Simulation summary

Formula, Symmetry, System, Method, Phonon frequency below which 50% of the heat is carried [cm⁻¹], Phonon frequency below which 90% of the heat is carried [cm⁻¹]
PdGeF6, P-31c, at 600 K, r²SCAN, 46, 125
α-Na₂S₂, "P-62m, #189", at T = 300 K, r²SCAN, 65, 144
orthorhombic Ca₅VN₅, "Pbcm, #57", at T = 300 K, r²SCAN, 70, 204
monoclinic MgAl₂TeS₆, "C2/c, #15", at T = 600 K, r²SCAN, 42, 177